TaZr3C2 in Pm, no. 6; r²SCAN (remark: doubtful: the cells may differ in a second way, such as a distortion that only some of them made, so their differences needn't come from the stated change); ΔE vs. P-3m1 order: -0.070 meV per atom